Mn2GeTcO6 in R3 was studied in r2SCAN+U, where its total magnetic moment equals 7.0 μB/formula unit.
Within r²SCAN, ZnCa4O5 in #87 is found to have a magnetic moment per formula unit of 0.00 μB.
Within r²SCAN, AgMg2La in #216 is found to have a total magnetic moment per formula unit of 0.00 μB.
Within r²SCAN, AgPd9Ni2 in #123 is found to have a magnetic moment of 4.66 μB per formula unit.